Computed values

Calculations on trigonal LaMnRuO$_6$ [P312] with r2SCAN+rVV10 yield a net moment of 0.00 μB/atom.

Calculations on Li4RhSiO6 [C2] with DFT (r2SCAN) yield a net moment of 0.08 μB/atom.